{"formula": "NdMoReO8", "sg": "P21/c", "xc": "HSE06", "remark": "4f levels left out", "computed direct band gap [eV]": 4.96, "computed electronic band gap Eg with SOC included [eV]": 4.87, "computed minimum direct band gap with spin-orbit coupling [eV]": 4.88}